Compound & Symmetry & System & Theory & Remark & Result \\
\hline
Ir7Pt & Fm-3m, cubic & neutral Ir-site vacancy (next to 10 Ir and 2 Pt), 32-atom cell, Ir-rich & PBEsol & - & formation energy E_f 1.5 eV \\
BaScAs & P4/nmm & - & r2SCAN+rVV10 & - & exfoliation energy 41.5 meV/Å^2; energy cost per atom of exfoliating a layer 131 meV/atom; single-layer electronic density of states at the Fermi energy 0.53 per eV per atom; work function W of the 2D sheet 2.74 eV; monolayer total magnetic moment 0.09 μB per formula unit \\
rocksalt LaP & - & holes & HSE06 + spin-orbit coupling & - & Seebeck coefficient (1e+18 cm⁻³ doping, 600 K) -78 uV/K; Seebeck coefficient (1e+19 cm⁻³ doping, 600 K) -4 uV/K; Seebeck coefficient (1e+20 cm⁻³ doping, 600 K) 163 uV/K; Seebeck coefficient (1e+21 cm⁻³ doping, 600 K) 94 uV/K \\
Zr2Fe5B4 & Fmmm, orthorhombic & - & r2SCAN & - & calculated E_gap 0.0 eV \\
TiVF6 & R-3, rhombohedral & - & r2SCAN+U & - & in-plane (ab) hole effective mass 12 m0; m*_h,∥c 7.5 m0 \\
Sc2ZrNiCu2Ga3 & Amm2, orthorhombic & - & r2SCAN & - & DOS within ~0.4 eV of E_F 0.465 states/eV per atom \\
Pd3CuZn4 & P4/mmm, tetragonal & - & r2SCAN & metallic, and in good metals electrons carry most of the heat & bulk/shear modulus ratio 3.50; speed of sound (longitudinal) 4.63 km/s; transverse speed of sound 2.11 km/s; average sound velocity 2.38 km/s; Debye temperature θ_D 297 K; minimum lattice thermal conductivity κ_min 0.87 W m-1 K-1 \\
Zr2WC2 & R3m & - & r2SCAN & - & volume 14 A^3/atom \\
MgGeTeO6 & P-31c, trigonal & - & r2SCAN & - & in-plane (ab) hole effective mass 15 m0; m*_h,∥c 2.4 m0 \\
Te4Sb3AsI4 & Cm & - & r2SCAN+D3(BJ) & - & volume 36 A^3/atom \\
HfTaGa & Fmmm, orthorhombic & - & r2SCAN & metallic, and in good metals electrons carry most of the heat & Wiedemann–Franz estimate of κ_e at T = 300 K 27 W m-1 K-1; bulk/shear modulus ratio 1.48; speed of sound (longitudinal) 4.86 km/s; transverse speed of sound 2.90 km/s; average sound velocity 3.21 km/s; Debye temperature θ_D 365 K; minimum lattice thermal conductivity κ_min 0.87 W m-1 K-1 \\
VSeTe & P3m1, trigonal & - & PBEsol+DMFT & - & calculated E_gap 0.0 eV \\
MnCrAsO6 & P42nm, tetragonal & at 600 K & r2SCAN+U & - & frequency at 50% cumulative lattice thermal conductivity 123 cm^-1; frequency at 90% cumulative lattice thermal conductivity 285 cm^-1 \\
thorium dioxide (110) covered by ruthenium(0001) & - & - & r2SCAN+rVV10 & this method failed a lab check: a work of adhesion's change between two substrates & work of interfacial separation per unit area 1.15 J m-2; min(W_sep, 2γ_metal) 1.15 J m-2; angle of contact 130 deg \\
amorphous LaAlO3 & - & Ta on La's site, mean over sites & HSE06 & this method missed its lab check; a learned potential made the glass; only 3 of 6 sites gave a value & unrelaxed charge transition level from E_VBM, +2 → +1 in the +2 geometry 5.06 eV; E_c − E_vert(+2→+1) 0.21 eV; unrelaxed charge transition level from E_VBM, +1 → 0 in the +1 geometry 5.41 eV; E_c − E_vert(+1→0) -0.14 eV \\
CsAcCoO4 & P21/m, monoclinic & - & r2SCAN+U & - & average net Bader charge per Cs atom 0.87 e; average net Bader charge per Co atom 1.64 e; average net Bader charge per Ac atom 2.29 e; average net Bader charge per O atom -1.20 e \\